{"compound": "C20H28Cd3N2O20", "space_group": "P-1", "method": "r2SCAN+rVV10", "DOS effective mass md* of the conduction band [mₑ]": 5.8, "NC (300 K) [cm^-3]": 3.5e+20, "splitting between the lowest and second-lowest conduction bands [eV]": 0.05, "effective mass of holes [mₑ]": 8.9, "valence band DOS mass [mₑ]": 8.3, "effective density of states in the valence band at room temperature [cm^-3]": 6e+20}
{"compound": "TaCoNiGa", "space_group": "F-43m, no. 216", "system": "same cell size and shape as TaCoNiAl", "method": "v2-sregTM", "magnetic moment [μB per atom]": 0.31}
{"compound": "Sr5Ag2O8", "space_group": "I4/mmm, no. 139", "system": "600 K", "method": "DFT-r2SCAN", "phonon thermal conductivity (κph) [W/(m K)]": 2.5, "lattice thermal conductivity κ_pure of isotopically pure material [W/(m K)]": 2.5, "lattice thermal conductivity of a polycrystal with 100 nm grains [W/(m K)]": 2.1, "lattice thermal diffusivity [mm²/s]": 0.93, "volumetric heat capacity at constant volume [MJ/(m³ K)]": 2.65, "heat-capacity-weighted phonon–phonon linewidth in per cent of frequency": 6.0}
{"compound": "Ti5MnRh4", "space_group": "P4/mmm, no. 123", "method": "PET-OMat-S (machine-learned potential)", "lowest Γ-point phonon frequency excluding acoustic modes (imaginary reported as negative) [1/cm]": 45.18}
{"compound": "Sr3Al4Ge2", "space_group": "P-62m, no. 189", "method": "DFT-r2SCAN", "compression modulus [GPa]": 50}
{"compound": "ZrAuGa", "space_group": "F-43m, no. 216", "method": "DFT-r2SCAN", "crystallographic density Dx [g/cm3]": 9.671, "⟨dNN⟩ [Å]": 2.713, "unit cell dimension a [Å]": 6.264, "⟨d⟩ from the Zr site to its 4 NNs [Å]": 2.713}
{"compound": "Ba3Ta2VO9", "space_group": "P-3m1, no. 164", "system": "600 K", "method": "r2SCAN+U", "phonon thermal conductivity (κph) [W/(m K)]": 3.7, "lattice thermal conductivity κ_pure of isotopically pure material [W/(m K)]": 3.7, "lattice thermal conductivity of a polycrystal with 100 nm grains [W/(m K)]": 2.9, "lattice thermal diffusivity [mm²/s]": 1.3, "volumetric heat capacity at constant volume [MJ/(m³ K)]": 2.84, "heat-capacity-weighted phonon–phonon linewidth in per cent of frequency": 3.1}
{"compound": "Rb2YCl5", "space_group": "Pnma, no. 62", "method": "r2SCAN+rVV10", "energy above hull (E_hull) [meV per atom]": 0.0, "cohesive energy [eV per atom]": 4.15, "crystallographic density Dx [g/cm3]": 3.22}
{"compound": "HgZnSe2", "space_group": "Pna21", "method": "r2SCAN+rVV10", "dE_g/dP [meV/GPa]": 41.8, "theoretical slope of Eg versus the natural logarithm of volume [eV]": -2.51, "theoretical rate of change of the minimum vertical gap with the natural logarithm of volume [eV]": -2.51, "B [GPa]": 60.0}
{"compound": "YZnPS", "space_group": "R-3m, no. 166", "system": "2D sheet, 2 monolayers", "method": "DFT (LDA)", "theoretical smallest direct gap [eV]": 0.930}
{"compound": "Zr2PdGe2", "space_group": "C2/m", "method": "DFT-r2SCAN", "ħω_p (intraband, unscreened) [eV]": 2.79, "lowest bare plasma energy over all polarisations [eV]": 2.47, "lowest plasmon energy ħω_pl [eV]": 17.25, "fraction of incident sunlight absorbed by an opaque specimen [%]": 48, "T_lum (film thickness 10 nm) [%]": 25, "bandwidth of hyperbolic dispersion [eV]": 0.00}
{"compound": "chalcopyrite-type zinc tin phosphide", "system": "[001] axis strained uniaxially by -0.8%", "method": "DFT-r2SCAN", "lowest Γ-point phonon frequency excluding acoustic modes (imaginary reported as negative) [1/cm]": 86.00}
{"compound": "ScPd5Al4", "space_group": "P4/mmm", "method": "DFT-r2SCAN", "Re εr at 633 nm wavelength": -7.4, "imaginary permittivity ε″ at 633 nm": 6.2}
{"compound": "Ca3EuBr8", "space_group": "R-3m, no. 166", "method": "r2SCAN+rVV10", "Vzz at the Eu nucleus [×10²¹ V/m²]": 1.28, "EFG asymmetry parameter η at the Eu site": 0.00, "Eu quadrupolar coupling constant CQ (absolute value) [MHz]": 28.0, "Eu NQR frequency ν_NQR (highest line) [MHz]": 8.41}
{"compound": "Li3SmY2S6", "space_group": "C2/m, no. 12", "method": "DFT-HSE06", "remark": "4f levels left out", "theoretical min. direct gap [eV]": 3.32}
{"compound": "C10H8N2O4S", "space_group": "P-1, no. 2", "method": "r2SCAN+rVV10", "bulk-to-shear modulus ratio": 2.48, "longitudinal wave velocity [km s⁻¹]": 4.04, "vt [km s⁻¹]": 2.07, "Debye-averaged speed of sound [km s⁻¹]": 2.31, "Debye temperature TD [K]": 322, "minimum phonon thermal conductivity [W/(m K)]": 0.99}
{"compound": "CoGa(BO3)2", "space_group": "R-3", "method": "r2SCAN with spin–orbit coupling", "bandgap (r2SCAN, SOC included) [eV]": 2.16}
{"compound": "Zr8MnGa2", "space_group": "Immm, no. 71", "method": "DFT-r2SCAN", "average QTAIM atomic volume of Zr [Å3]": 19.1, "average QTAIM atomic volume of Mn [Å3]": 21.8, "average QTAIM atomic volume of Ga [Å3]": 25.0}
{"compound": "CoIrPt4Al8", "space_group": "C2/m", "system": "-2.4% biaxial strain in the (010) plane", "method": "DFT-PBEsol", "density of states within about 0.4 eV of the Fermi energy [states/eV per atom]": 0.192, "total energy per atom referenced to zero strain [meV per atom]": 18.52, "average in-plane stress (tensile positive) [GPa]": -8.746}
{"compound": "Cu2GaAlO4", "space_group": "P-3m1, no. 164", "system": "Mg dopant on a Cu site, growth conditions giving the lowest defect formation energy", "method": "r2SCAN with HSE06 band edges", "formation energy ΔEf with the Fermi level at the center of the bandgap [eV]": 2.91}
{"compound": "KCuMnCl6", "space_group": "C2", "method": "r2SCAN+U+rVV10", "E_form [eV per atom]": -1.29}
{"compound": "Co2RhSe6", "space_group": "C2/m", "method": "DFT-r2SCAN", "cell volume per atom [Å^3/atom]": 18.0}
{"compound": "Gd3Cu4Sn4", "space_group": "Immm, no. 71", "method": "DFT-r2SCAN", "average interband ε₂ between 800 and 2500 nm": 22}
{"compound": "monoclinic wolframite-type copper tungstate (001) surface", "system": "film thickness 10.0 Å", "method": "DFT-PBEsol", "remark": "not the ground state", "surface electron affinity (EA) [eV]": 7.08}
{"compound": "KLiTlF5", "space_group": "C2/c, no. 15", "method": "DFT-r2SCAN", "electron m* at 2° relative to the c axis [mₑ]": 0.79, "effective mass of conduction electrons along a direction inclined 2° to the reciprocal lattice vector a* [mₑ]": 1.0, "electron effective mass along the b axis [mₑ]": 1.1}
{"compound": "ZnMnO3", "space_group": "R-3", "method": "DFT-r2SCAN", "cell volume per atom [Å^3/atom]": 9.7}
{"compound": "Fe2Ni5Pt2", "space_group": "C2/m, no. 12", "method": "DFT-r2SCAN", "magnetic moment [μB per atom]": 1.17}
{"compound": "ZrMoN2", "space_group": "P3m1, no. 156", "method": "LAK", "remark": "doubtful: it includes the strain energy of another functional's geometry", "E_form [eV per atom]": -0.94}
{"compound": "HfRhPdCu", "space_group": "Pmmm, no. 47", "method": "DFT-r2SCAN", "stiffness coefficient c44 [GPa]": 113, "stiffness coefficient c55 [GPa]": 96.8, "stiffness coefficient c66 [GPa]": 113}
{"compound": "MnFeSb", "space_group": "Pnma, no. 62", "method": "DFT-r2SCAN", "intraband plasma frequency [eV]": 2.55, "root-mean-square Fermi velocity [×10⁵ m/s]": 3.77, "ρλ [×10⁻¹⁶ Ω m²]": 31.0, "lowest Drude plasma frequency [eV]": 1.61, "ωp,max [eV]": 3.19, "figure of merit ρλ along the optimal transport axis [×10⁻¹⁶ Ω m²]": 20.5}
{"compound": "Mg2Hg", "space_group": "P6_222, no. 180", "method": "DFT-r2SCAN", "crystallographic density Dx [g/cm3]": 6.56, "energy above the convex hull of competing phases [meV per atom]": 82, "cohesive energy [eV per atom]": 1.44, "electronic DOS g(EF) [per eV per atom]": 0.39}
{"compound": "MgGa2TeSe3", "space_group": "P1", "method": "r2SCAN+rVV10 shifted to the HSE06 gap", "zero-frequency electronic refractive index": 2.55, "high-frequency dielectric constant ε∞": 6.49, "n(589 nm)": 2.76, "birefringence Δn at long wavelengths": 0.034, "Δn(589 nm)": 0.060, "direct-transition absorption onset at α = 1 × 10⁴ cm⁻¹ [eV]": 2.75}